Calculated properties

1. sodium praseodymium titanium oxide NaPrTiO4 (space group Pmc21): r2SCAN (remark: 4f moments left out) magnetic moment 0.00 μB per formula unit
2. strontium iron tantalum oxide Sr2FeTaO6 (space group P4/mbm): r²SCAN+U magnetic moment 0.00 μB per formula unit
3. SrLa23V7O44(CO4) (space group Pm): HSE06 (remark: the magnetic order is undecided) magnetic moment 14.00 μB per formula unit
4. Ga2SeS2 (space group P-3m1): r²SCAN+rVV10 magnetic moment 0.00 μB per formula unit
5. lithium gold fluoride Li2AuF5 (space group P4/ncc): r2SCAN magnetic moment 0.00 μB per formula unit
6. pyrophanite (manganese titanate): mBJ magnetic moment 0.00 μB per formula unit
7. intermetallic Y6MnBi2 (space group P-62m): r²SCAN+rVV10 magnetic moment 1.33 μB per formula unit
8. PrTiGe (space group P4/nmm): PBEsol (remark: other calculations of this phase find no net moment) magnetic moment 2.43 μB per formula unit
9. TaO2(NO3) (space group P-421m): r²SCAN+rVV10 magnetic moment 0.00 μB per formula unit
10. intermetallic HfIr2Pt (space group C2/m): r2SCAN magnetic moment 0.00 μB per formula unit
11. potassium hexafluorovanadate(V) (space group P42/mcm): PBE+U magnetic moment 0.00 μB per formula unit
12. cesium silver bromide CsAgBr2 (space group Cmcm): r²SCAN+rVV10 magnetic moment 0.00 μB per formula unit
13. intermetallic BaRh (space group R-3m): r2SCAN magnetic moment 0.71 μB per formula unit
14. chromite (FeCr2O4): optB88-vdW magnetic moment 1.00 μB per formula unit
15. intermetallic Sc3Co2Zn (space group P4/mmm): r2SCAN magnetic moment 0.00 μB per formula unit
16. thorium osmium telluride Th2OsTe (space group R-3m): r²SCAN+rVV10 magnetic moment 0.00 μB per formula unit
17. thallium cerium neptunium selenide Tl3Ce2NpSe6 (space group C2/m): r²SCAN+rVV10 magnetic moment 6.0 μB per formula unit
18. iron nickel zinc boride Fe4NiZnB4 (space group Pmm2): r2SCAN magnetic moment 0.00 μB per formula unit
19. lithium titanium vanadium oxide LiTiVO4 (space group Pmc21): r2SCAN magnetic moment 2.00 μB per formula unit
20. Sc3Mn2FeO9 (space group P-1): r2SCAN (remark: another spin order may be lower) magnetic moment 8.00 μB per formula unit
21. BaAlSi (space group P4/nmm): rev-vdW-DF2 magnetic moment 0.00 μB per formula unit
22. ruthenium palladium aluminum silicide RuPdAlSi (space group P4/mmm): r2SCAN magnetic moment 0.00 μB per formula unit
23. sodium cobalt hydride Na3CoH6 (space group Fm-3m): PBE magnetic moment 0.00 μB per formula unit
24. barium uranium nickel oxide Ba2UNiO6 (space group Fm-3m): AK13 magnetic moment 2.0 μB per formula unit